Simulation summary

1. Cs2PbSnCl6 [Fm-3m]: PET-MAD-S 1.6 (machine-learned potential) unit cell volume (40 atoms) 1420 Å³
2. BC8 Si: LAK unit cell volume 298.8 Å³, number of atoms in the cell 16, volume per atom 18.67 Å³
3. Cu(NO3)2 [P-1]: r2SCAN+rVV10 unit cell volume 199.6 Å³, number of atoms in the cell 18
4. Cu3AsTe4 [Pmn2_1]: r2SCAN meta-GGA unit cell volume (Z = 2) 423.0 Å³
5. AuAg3 [R-3m]: EAM (force field) unit cell volume (hexagonal axes) 203.2 Å³, number of atoms in the cell 12, volume per atom 16.93 Å³
6. Pt6AgAu [P4/mmm]: PET-OMat-S (machine-learned potential) unit cell volume 128.5 Å³, number of formula units Z 1, volume per atom 16.06 Å³
7. Be3HgSe4 [P-43m]: r2SCAN meta-GGA unit cell volume (Z = 1) 159.9 Å³
8. TlSrF4 [P4/mmm]: DFT (PBE) unit cell volume 100.8 Å³, number of formula units Z 1
9. KFeF4 [Cmcm]: DFT (PBE) unit cell volume (24 atoms) 385.0 Å³, volume per atom 16.04 Å³
10. MoFeGe [Pnma]: DFT (PBE) unit cell volume 162.8 Å³, number of atoms in the cell 12
11. Mo2TcO8 [C2/m]: r2SCAN+U unit cell volume 317.9 Å³, number of formula units Z 2
12. Sr2PI [P-3m1]: PET-OMat-S (machine-learned potential) unit cell volume (Z = 1) 142.7 Å³
13. Ba2MgZnS4 [Cm]: r2SCAN+rVV10 unit cell volume (16 atoms) 403.5 Å³
14. CsRbAs2O5 [P1]: DFT (PBEsol) unit cell volume 172.3 Å³, number of formula units Z 1
15. LiReN2 [P6_3/mmc]: r2SCAN+rVV10 unit cell volume 72.48 Å³, number of atoms in the cell 8
16. YScTi2V2Ir4 [C222]: r2SCAN+SOC unit cell volume (Z = 2) 362.4 Å³
17. YRh2B2C [Fmmm]: r2SCAN meta-GGA unit cell volume (Z = 4) 293.8 Å³
18. InGa5AlSb7 [R3m]: HSE06 hybrid DFT unit cell volume (hexagonal axes, 42 atoms) 1253 Å³
19. Ag2AlGaTe4 [I-4]: r2SCAN meta-GGA unit cell volume (16 atoms) 489.1 Å³
20. MgCd3O4 [P3m1]: PBE+D3(BJ) unit cell volume 123.8 Å³, number of formula units Z 1, volume per atom 15.48 Å³
21. AuAlS2 [R-3m]: r2SCAN meta-GGA unit cell volume (hexagonal axes) 232.7 Å³, number of formula units Z 3
22. K2Pd3IrTe4 [P-4m2]: r2SCAN meta-GGA unit cell volume (10 atoms) 261.9 Å³
23. W2P3 [P6_3/mmc]: HSE06+D3(BJ) unit cell volume 147.2 Å³, number of formula units Z 2
24. CsCuWTe4 [I-4]: r2SCAN+rVV10 unit cell volume 478.9 Å³, number of atoms in the cell 14
25. α-Al2O3 [R-3c]: r2SCAN meta-GGA unit cell volume (hexagonal axes) 255.0 Å³, number of atoms in the cell 30
26. AgNbSe2 [P63/mmc]: r2SCAN meta-GGA unit cell volume 174.3 Å³, number of formula units Z 2, volume per atom 21.79 Å³
27. C5H9N2O8Tm [C222_1]: r2SCAN+rVV10 unit cell volume (Z = 4) 989.0 Å³
28. Zn2Ga4SeS7 [Pm]: rev-vdW-DF2 unit cell volume 289.8 Å³, number of formula units Z 1, volume per atom 20.70 Å³
29. Li2TaNbO6 [Fm-3m]: MACE-MPA-0 (machine-learned potential) unit cell volume (40 atoms) 503.5 Å³
30. Na2Ti2As2N [I4/mmm]: r2SCAN+rVV10 unit cell volume 247.1 Å³, number of formula units Z 2
31. Ti4Ru [I4/m]: MACE-MPA-0 (machine-learned potential) unit cell volume (Z = 2) 159.9 Å³
32. Sb2O3 [P21/c]: r2SCAN meta-GGA unit cell volume 369.0 Å³, number of formula units Z 4